Q: What does r²SCAN+rVV10 give for a TaC(100) [Fm3̄m]/In₂O₃(100) [Ia3̄] junction (remark: this method failed a lab check: work of separation)?
A: The interface separation energy is 1.30 J m-2.

Task: estimate the r2SCAN result for SrAl₂TeO₆ (space group C2/c).
Answer: energy separation between the two highest valence bands 0.08 eV

Task: estimate the r²SCAN+rVV10 result for Sr₃Pd₄Bi₂Sb₂ (space group P3̄m1).
Answer: bulk modulus B 63 GPa

Q: What does r²SCAN, for the best-conducting or the mean polarisation give for Zr₃N₂ (space group R3̄c) (remark: above a zero of ε1 at 2.02 eV that is too damped to count)?
A: The lowest plasmon energy for the most conductive or the average polarisation is 13.64 eV.